First-principles data

According to r2SCAN, NbMo2Te5I (space group Pmmn) has a net magnetization of 0.00 μB per atom.

At the r2SCANh level, BaHfN2 (space group P4/nmm, No. 129) shows a net magnetization of 0.00 μB per atom.

At the HSE06 level, Mg3(AsO4)2 (space group Cmce) shows a net magnetization of 0.00 μB per atom.

According to r2SCAN+U, double perovskite La2CoPtO6 has a net magnetization of 0.00 μB per atom.

At the RPBE level, C15 ZrZn2 shows a net magnetization of 0.32 μB per atom. As measured, it has a saturation moment per atom of 0.04 μB (magnetization measurement).

According to r2SCAN, Ti5Ga3 (space group I4/mcm, No. 140) has a net magnetization of 0.00 μB per atom.

According to r2SCAN, Mn3FeGe2 (space group Ibam, No. 72) has a net magnetization of 0.00 μB per atom.

At the HSE06 level, Cr3PtAu4 (space group P2/m) shows a net magnetization of 0.00 μB per atom.

According to r2SCAN, Ta4Si (space group Ccce, No. 68) has a net magnetization of 0.00 μB per atom.

According to optB86b-vdW, Ge2S (space group Cmcm, No. 63) has a net magnetization of 0.00 μB per atom.

At the r2SCAN+rVV10 level, Sr4SnN4 (space group P-1) shows a net magnetization of 0.00 μB per atom.

At the r2SCAN level, Mo2Cr (space group P-3m1) shows a net magnetization of 0.00 μB per atom.